With r²SCAN+rVV10, we obtain for Ag1 Cl6 K1 Re1 (P-31c, no. 163) a Re-site Vzz of -0.29 ×10²¹ V/m², a (Vxx − Vyy)/Vzz at the Re site of 0.08, a magnitude of the Re quadrupole coupling constant of 13.5 MHz, a highest nuclear quadrupole resonance frequency of rhenium of 4.06 MHz, a Cl-site Vzz of 14.4 ×10²¹ V/m² and a (Vxx − Vyy)/Vzz at the Cl site of 0.33.
With r2SCAN, we obtain for Mg1 Mo1 N4 Zn2 (I-42m, no. 121) a Mg-site Vzz of 1.29 ×10²¹ V/m², a (Vxx − Vyy)/Vzz at the Mg site of 0.00, a magnitude of the Mg quadrupole coupling constant of 6.21 MHz, a highest nuclear quadrupole resonance frequency of magnesium of 1.86 MHz, a Zn-site Vzz of -0.23 ×10²¹ V/m² and a (Vxx − Vyy)/Vzz at the Zn site of 0.00.
Calculations on Ga2 In1 La1 (P4/mmm, no. 123) with r2SCAN yield a La-site Vzz of -4.04 ×10²¹ V/m², a (Vxx − Vyy)/Vzz at the La site of 0.00, a magnitude of the La quadrupole coupling constant of 20.1 MHz, a highest nuclear quadrupole resonance frequency of lanthanum of 4.32 MHz, an In-site Vzz of 10.5 ×10²¹ V/m² and a (Vxx − Vyy)/Vzz at the In site of 0.00.
With r2SCAN, we obtain for Ba4SrIr (C2/m) a Sr-site Vzz of -1.89 ×10²¹ V/m², a (Vxx − Vyy)/Vzz at the Sr site of 0.07, a magnitude of the Sr quadrupole coupling constant of 13.9 MHz and a highest nuclear quadrupole resonance frequency of strontium of 2.32 MHz.
Calculations on K4 O4 Po1 (P-1, no. 2) with r2SCAN yield a Po-site Vzz of -46.7 ×10²¹ V/m² and a (Vxx − Vyy)/Vzz at the Po site of 0.02.
With r2SCAN, we obtain for Rh1 S2 Te1 (R-3m, no. 166) a Rh-site Vzz of 4.07 ×10²¹ V/m², a (Vxx − Vyy)/Vzz at the Rh site of 0.00, a Te-site Vzz of 67.0 ×10²¹ V/m², a (Vxx − Vyy)/Vzz at the Te site of 0.00, a S-site Vzz of 3.49 ×10²¹ V/m² and a (Vxx − Vyy)/Vzz at the S site of 0.00.
With r²SCAN+U+rVV10, we obtain for Fe1 I3 Tl1 (Pnma, no. 62) a Tl-site Vzz of -2.10 ×10²¹ V/m², a (Vxx − Vyy)/Vzz at the Tl site of 0.31, a Fe-site Vzz of 17.1 ×10²¹ V/m² and a (Vxx − Vyy)/Vzz at the Fe site of 0.05.
With r2SCAN, we obtain for G-phase Hf₆Co₁₆Si₇ a Hf-site Vzz of 11.5 ×10²¹ V/m², a (Vxx − Vyy)/Vzz at the Hf site of 0.00, a magnitude of the Hf quadrupole coupling constant of 933 MHz and a highest nuclear quadrupole resonance frequency of hafnium of 200 MHz.